CrMn₂Se₃S (Cm) was studied in DFT-r2SCAN, where its G-modulus equals 28.9 GPa, its Young's modulus equals 74.4 GPa, its Poisson's ratio equals 0.29, its theoretical density equals 5.16 g/cm3, its incompressibility K equals 57.2 GPa and its AU equals 0.16. Within DFT-r2SCAN, In in place of Si at the interface of Er3Si5(0001) on Si(111) (1.3×10¹⁴ per cm²) (remark: the reference site may not be converged; an idealized interface; this method failed its lab check) is found to have a segregation energy relative to bulk silicon of -1.00 eV, a dopant energy at the interface relative to that in bulk Er₃Si₅ of 0.07 eV and a relative solute energy in bulk Er₃Si₅ (solute in bulk Si taken as zero) of -1.07 eV. Within r²SCAN with HSE06 band edges, a substitutional magnesium impurity at the indium site (Mg(In)) in Sc₂In₄O₉ (scandium indium oxide) (P3̄c1) (site 4d at 1/3 2/3 0.31, in the growth that favours it most) is found to have a formation energy at the VBM for charge state +2 of 1.31 eV and a formation energy at the VBM for charge state -1 of 2.66 eV. Within DFT-r2SCAN, BaCo₂P₂ (barium cobalt phosphide) (I4/mmm) is found to have a d ln μ/d ln V of the magnetic moment μ of 1.72 and an incompressibility K of 89.3 GPa.